With r2SCAN+rVV10, we obtain for tetragonal Hf2Si(101) with a rhombohedral Ti2O3(11-20) overlayer a work of separation of 2.39 J/m², a shortest distance across of 1.99 Å and a contact potential of 0.23 eV.
With RPA@r2SCAN, we obtain for SnAlAg (space group F-43m) a formation energy of 0.09 eV/atom.
Calculations on GeTe3 (space group Pmm2) with rev-vdW-DF2 yield a volume of 30.5 Å³/atom.
With DD-RSH-CAM, we obtain for CaGaH5 (space group P21) a calculated band gap of 4.07 eV.